olivine MgCoSiO4
functional: DFT-HSE06
calculated lowest direct bandgap: 4.55 eV

stibivanite-2O (VSb2O5)
functional: r2SCAN+U
calculated lowest direct bandgap: 2.49 eV
calculated band gap including spin-orbit coupling: 2.37 eV

NaLiGa2Si4O12 (C2, #5)
functional: DFT-HSE06
calculated lowest direct bandgap: 6.62 eV
calculated band gap including spin-orbit coupling: 6.47 eV

Ba3Ca2As4 (C2/m, #12)
functional: DFT-HSE06
calculated lowest direct bandgap: 0.40 eV
calculated band gap including spin-orbit coupling: 0.31 eV
calculated minimum direct band gap with spin-orbit coupling: 0.38 eV